Computed values

| Compound | Symmetry | Method | Result |
|---|---|---|---|
| rhombohedral Cs$_{8}$Ga$_{11}$ intermetallic | R$\bar{3}$c | DFT (r2SCAN) | unit cell volume (hexagonal axes) 4420 Å³; number of atoms in the cell 114 |
| tetragonal Hf$_{4}$FeNi intermetallic | P4/mmm | AM05 | unit-cell volume (6 atoms) 102.1 Å³ |
| cubic MgCuIn intermetallic | F$\bar{4}$3m | r2SCAN+rVV10 | cell volume (Z = 4) 236.6 Å³; volume per atom 19.72 Å³ |
| SnGe3 | C2/m | DFT-PBE | volume of the conventional unit cell (16 atoms) 434.7 Å³; volume per atom 27.17 Å³ |
| CsCl-type InPd | - | DFT-PBE | unit-cell volume (Z = 1) 35.98 Å³ |
| Mg2SiO4 | P-3m1 | r2SCAN-L | cell volume (Z = 2) 145.0 Å³ |
| trigonal Hf$_{3}$ZrBi$_{2}$As$_{2}$ (hafnium zirconium bismuth arsenide) | P3m1 | DFT-PBEsol | cell volume V (8 atoms) 176.0 Å³ |
| rhombohedral Ta$_{7}$Zn$_{6}$ intermetallic | R$\bar{3}$m | PET-OMAD-S (machine-learned potential) | cell volume (hexagonal axes) 604.7 Å³; number of formula units Z 3 |